crystal  space group  functional  remark  result
TiNb2MoC4  #166  r²SCAN  -  unit cell volume (hexagonal axes, Z = 3) 258.0 Å³
Zn4Be12PoSe15  #160  r²SCANh  -  unit cell volume (hexagonal axes, 96 atoms) 1817 Å³
Ta11Au2C9  #160  r²SCAN  -  unit cell volume (hexagonal axes) 822.4 Å³; number of atoms in the cell 66
GaBN2  #12  r²SCAN+rVV10  -  unit cell volume (16 atoms) 178.4 Å³; volume per atom 11.15 Å³
monoclinic double perovskite strontium yttrium niobate  -  r²SCAN+rVV10  -  unit cell volume (Z = 2) 279.4 Å³; volume per atom 13.97 Å³
GeMo2N4  Pc  r²SCAN  -  unit cell volume 611.5 Å³; number of formula units Z 8
Rb2Na2ZrS3Se  #1  PET-OMat-S (machine-learned potential)  -  unit cell volume 338.1 Å³; number of atoms in the cell 9; volume per atom 37.57 Å³
Ti4MoC4  #87  PET-OMAD-S (machine-learned potential)  -  unit cell volume (18 atoms) 196.1 Å³
KIn4(PF6)4I  #79  r²SCAN+rVV10  -  unit cell volume 1078 Å³; number of formula units Z 2; volume per atom 15.86 Å³
CoNiPt  #40  r²SCAN  -  unit cell volume 148.4 Å³; number of atoms in the cell 12
Hg2S  #224  MACE-MPA-0 (machine-learned potential)  -  unit cell volume 246.1 Å³; number of formula units Z 2
eta-AuSn4  Ccce  GGA-PBE  -  unit cell volume (Z = 4) 522.9 Å³
LuMg2La  #225  GGA-PBEsol  -  unit cell volume (Z = 4) 436.9 Å³
CdIn2S4  Fd-3m  r²SCAN0  -  unit cell volume (56 atoms) 1280 Å³
SrPt2InGe  #11  r²SCAN  -  unit cell volume 213.5 Å³; number of atoms in the cell 10
BaIrO3  Pm-3m  GGA-PBEsol  doubtful  unit cell volume (Z = 1) 64.29 Å³; volume per atom 12.86 Å³
NiPtS2  #6  r²SCAN+rVV10  -  unit cell volume 250.9 Å³; number of formula units Z 4
copper(II) sulphide  #225  PET-OMat-S (machine-learned potential)  -  unit cell volume 115.4 Å³; number of formula units Z 4
indium telluride chloride  #14  r²SCAN+rVV10  -  unit cell volume 743.5 Å³; number of formula units Z 8
MgTi3Fe4  #166  r²SCAN  doubtful  unit cell volume (hexagonal axes, Z = 3) 340.9 Å³
Mg2CdZnSe4  I-42m  rev-vdW-DF2  -  unit cell volume 419.1 Å³; number of atoms in the cell 16
NbCrN2  #187  MS2  -  unit cell volume 38.24 Å³; number of formula units Z 1
Ti3V  #63  r²SCAN  -  unit cell volume 259.8 Å³; number of atoms in the cell 16
NaMnCrF6  #102  r²SCAN+U  -  unit cell volume 226.4 Å³; number of atoms in the cell 18
CaPb2P2  #164  GGA-PBEsol  -  unit cell volume (5 atoms) 133.4 Å³; volume per atom 26.69 Å³
monoclinic zirconium(IV) oxide  -  r²SCAN  -  unit cell volume (12 atoms) 141.7 Å³
NbSiS2Br6  #2  r²SCAN+rVV10  -  unit cell volume (20 atoms) 606.8 Å³
Pd3TeSe  R3  optB88-vdW  -  unit cell volume (hexagonal axes) 308.2 Å³; number of formula units Z 3
Pb2SeTe  I41/amd  GGA-PBEsol  -  unit cell volume (16 atoms) 493.4 Å³; volume per atom 30.84 Å³
Au3TaSe4  P-43m  r²SCAN  -  unit cell volume (Z = 1) 224.7 Å³
C10H8Cl2O3  #9  r²SCAN+rVV10  -  unit cell volume (Z = 4) 973.4 Å³
PdAg4Sn  #12  r²SCAN+rVV10  -  unit cell volume (12 atoms) 208.1 Å³